Calculated properties

Task: estimate the GGA-PBEsol result for tetragonal InZn<sub>2</sub>P<sub>2</sub> (No. 139).
Answer: volume of the unit cell 188.0 Å³ and number of atoms in the cell 10

Q: What does r²SCAN give for hexagonal In<sub>2</sub>Mg<sub>2</sub>O<sub>5</sub> (No. 194)?
A: The volume of the unit cell is 233.1 Å³, the number of atoms in the cell is 18 and the volume per atom is 12.95 Å³.

Task: estimate the PET-OMat-S+D3(BJ) (machine-learned potential) result for monoclinic BiSbSSe<sub>2</sub> (No. 8).
Answer: volume of the unit cell (Z = 4) 532.4 Å³

Task: estimate the r²SCAN result for rhombohedral W<sub>3</sub>Hf<sub>2</sub> (No. 166).
Answer: volume of the unit cell (hexagonal axes) 264.7 Å³ and number of formula units Z 3

Task: estimate the GGA-PBEsol result for V2O (P-3m1).
Answer: volume of the unit cell 30.72 Å³ and number of atoms in the cell 3

Task: estimate the revPBE result for orthorhombic tetraindium tritelluride (No. 58).
Answer: volume of the unit cell (28 atoms) 996.2 Å³ and volume per atom 35.58 Å³

Task: estimate the GGA-PBE result for PbSi4 (I-4m2).
Answer: volume of the unit cell (20 atoms) 476.6 Å³

Q: What does r²SCAN+rVV10 give for monoclinic Rh<sub>2</sub>AgSe<sub>4</sub> (No. 12)?
A: The volume of the unit cell is 538.7 Å³ and the number of atoms in the cell is 28.